DFT results

Q: What does r²SCAN+rVV10 give for CuTaF$_{6}$ (C2/m, monoclinic)?
A: The hole mass m$_{h}$ at 11 degrees from [10$\bar{1}$] is 3.0 m₀, the hole mass m$_{h}$ at 16 degrees from [101] is 4.6 m₀ and the hole effective mass along b is 25 m₀.

Task: estimate the r2SCAN result for BaCaSi (Pnma).
Answer: hole effective mass along b 0.55 m₀, effective hole mass parallel to a 1.2 m₀ and m$_{h}$* (∥ c) 2.8 m₀

Q: What does r²SCAN+rVV10 give for C$_{5}$H$_{9}$O$_{4}$PS (Pna2$_{1}$, orthorhombic)?
A: The m$_{h}$* (∥ c) is 6.2 m₀, the effective hole mass parallel to a is 36 m₀ and the hole effective mass along b is 48 m₀.

Task: estimate the r2SCAN result for Y4AlSiO8N (P21/c).
Answer: hole effective mass at 4° from the a axis 1.6 m₀, m$_{h}$ at 4° to the (001) plane normal 24 m₀ and hole effective mass along b 42 m₀

Q: What does r2SCAN give for BaGeSi$_{3}$O$_{9}$ (P$\bar{6}$c2, hexagonal)?
A: The hole effective mass m$_{h}$* in the (001) plane is 6.2 m₀ and the m$_{h}$* (∥ c) is 1.4 m₀.

Q: What does r2SCAN give for Rb$_{2}$PaF$_{7}$ (C2/c, monoclinic)?
A: The m$_{h}$* (9° from c) is 11 m₀ and the hole eff. mass (9° from bc-plane normal) is 34 m₀.

Task: estimate the r2SCAN result for SrZnCr$_{2}$O$_{8}$ (R$\bar{3}$, rhombohedral).
Answer: hole effective mass m$_{h}$* in the (001) plane 2.9 m₀ and m$_{h}$* (∥ c) 32 m₀

Task: estimate the r²SCAN+rVV10 result for C$_{12}$H$_{20}$N$_{2}$O (P2$_{1}$, monoclinic).
Answer: hole effective mass at 2° from the a axis 6.3 m₀, hole effective mass along b 7.7 m₀ and m$_{h}$ at 2° to the (001) plane normal 34 m₀

Task: estimate the r²SCAN+U result for cobalt ludwigite (Co$_{3}$O$_{2}$(BO$_{3}$)).
Answer: hole effective mass along b 1.4 m₀, effective hole mass parallel to a 1.8 m₀ and m$_{h}$* (∥ c) 3.2 m₀

Task: estimate the r²SCAN+rVV10 result for Hg$_{2}$Cd$_{2}$ZnSe$_{5}$ (I$\bar{4}$m2, tetragonal).
Answer: hole effective mass m$_{h}$* in the (001) plane 0.54 m₀ and m$_{h}$* (∥ c) 1.1 m₀

Q: What does r2SCAN give for K2PtO2 (Immm)?
A: The effective hole mass parallel to a is 0.82 m₀ and the hole effective mass along b is 4.6 m₀.

Task: estimate the r2SCAN result for Sr3Ga2HfO8 (P-3m1).
Answer: hole effective mass m$_{h}$* in the (001) plane 5.1 m₀ and m$_{h}$* (∥ c) 16 m₀

Q: What does r²SCAN+rVV10 give for LiAt (P63mc)?
A: The hole effective mass m$_{h}$* in the (001) plane is 2.0 m₀ and the m$_{h}$* (∥ c) is 1.5 m₀.

Task: estimate the r²SCAN+U result for CsCrF$_{3}$ (I4/mcm, tetragonal).
Answer: hole effective mass m$_{h}$* in the (001) plane 6.1 m₀ and m$_{h}$* (∥ c) 40 m₀

Q: What does r²SCAN+U give for Ti$_{2}$Si$_{2}$O$_{7}$ (C2/m, monoclinic)?
A: The m$_{h}$* (3° from c) is 9.3 m₀ and the hole effective mass along b is 31 m₀.

Task: estimate the r²SCAN+U result for Li$_{4}$Mn$_{3}$FeO$_{8}$ (R$\bar{3}$m, rhombohedral).
Answer: hole effective mass m$_{h}$* in the (001) plane 2.8 m₀ and m$_{h}$* (∥ c) 1.1 m₀